Simulation summary

When tetragonal ordered Hf0.4Zr0.6N [I4/mmm] is calculated with PBEsol, the DOS within ~0.4 eV of EF is 0.312 states/eV per atom. When Ti7CoCu8 [Pmm2] (+3% uniaxial strain along [001], other dimensions held) is calculated with WC, the DOS within ~0.4 eV of EF is 0.690 states/eV per atom. We ran LDA on a sulfur atom occupying a tellurium lattice site in cubic CuSbTe [P213] (1-in-8 replacement) and found that its DOS within ~0.4 eV of EF is 0.495 states/eV per atom. When neutral magnesium on the calcium site in cubic Ca-Mg-La compound CaMg2La [Fm-3m] (supercell size: 32 atoms) is calculated with AM05, the DOS within ~0.4 eV of EF is 0.899 states/eV per atom. When a silver atom occupying a gold lattice site (10-fold site) in tetragonal MgAu5As (magnesium gold arsenide) [P4/mmm] (1-in-20 replacement) is calculated with PBEsol, the DOS within ~0.4 eV of EF is 0.350 states/eV per atom. We ran LDA on titanium aluminium carbide 312 MAX phase (under biaxial strain of -3% in the (11-20) plane) and found that its DOS within ~0.4 eV of EF is 0.330 states/eV per atom. When monoclinic Ti2W2Co2CuAg [Pm] (1/1 SL) is calculated with HSE06, the DOS within ~0.4 eV of EF is 0.481 states/eV per atom. When rhombohedral Zr2TiVN4 (zirconium titanium vanadium nitride) [R3m] is calculated with r²SCAN+rVV10, the DOS within ~0.4 eV of EF is 0.501 states/eV per atom.